First-principles data

r²SCAN gives tetragonal Hf2NbIr (space group P4/mmm, tetragonal) a reflectance (450 nm) of 46 %, a reflectance (550 nm) of 54 %, a reflectance (633 nm) of 62 % and a reflectance (650 nm) of 63 %.
r²SCAN+rVV10 gives tetragonal Cs2EuI2Cl2 (space group I4/mmm, tetragonal) an other spins edge below the valence band top of 3.29 eV and an other spins edge above the conduction band bottom of 0.34 eV.